DFT results

CsLaIn4I8 in No. 82 by r2SCAN+rVV10 => change of the mean refractive index with pressure 97.58 10⁻³ per GPa, largest acousto-optic figure of merit for longitudinal sound 397.03 10⁻¹⁵ s³/kg, largest Brillouin figure n⁷p²/ρv 3136 10⁻⁹ m² s/kg